Within r2SCAN, tetragonal Cs<sub>3</sub>SeO<sub>4</sub>F [I4/mcm] is found to have a single-crystal elastic constant C33 of 45.23 GPa, a single-crystal elastic constant C44 of 16.46 GPa, a polycrystalline Poisson's ratio ν (Hill average) of 0.281, a polycrystalline P-wave velocity of 3.098 km/s, a transverse sound velocity v<sub>t</sub> of the polycrystalline aggregate of 1.710 km/s and a Debye temperature (elastic) of 201.0 K.
rhombohedral ordered Hg<sub>0.6</sub>Zn<sub>0.4</sub>Se [R3m] was studied in Stillinger-Weber (force field), where its compression modulus equals 58 GPa.
the AlGaN (Al fraction 0.5625)/AlN heterojunction grown on GaN(0001) was studied in HSE06 + spin-orbit coupling, where its conduction band offset ΔE<sub>c</sub> (positive if lower in Al<sub>0.5625</sub>Ga<sub>0.4375</sub>N) equals 0.722 eV, its computed E<sub>g</sub>(Al<sub>0.5625</sub>Ga<sub>0.4375</sub>N) equals 4.217 eV and its computed E<sub>g</sub>(AlN) equals 5.080 eV.
Within G0W0 with spin-orbit coupling, trigonal TaGa<sub>3</sub>Ba<sub>3</sub>Si<sub>2</sub>O<sub>14</sub> [P321] is found to have a computed band gap of 6.44 eV.